Simulation summary

Compound; Space group; Method; Softest optical mode frequency at q = 0 (negative if unstable) [cm^-1]
LuAuO2 (lutetium gold oxide); #194; HSE06; 26.54
InPd5As; P4/mmm; r2SCAN; 85.34